perovskite-type BRh3Sm, (110)-oriented surface, terminated by a half-occupied layer of Rh, with SmRhB beneath | r²SCAN | surface energy σ: 2.1 J m⁻²
orthorhombic Ga37Nb9Ti9Zn17 (space group Immm, #71), (121)-oriented surface | r²SCAN | surface energy σ: 1.3 J m⁻²
triclinic BGa31O48 (space group P1, #1), (1-11)-oriented surface | r²SCAN (remark: may be polar) | surface energy σ: 1.3 J m⁻²
cubic CoHfSn (space group F-43m, #216), (110)-oriented surface, spin-paired calculation | r²SCAN | surface energy σ: 1.7 J m⁻²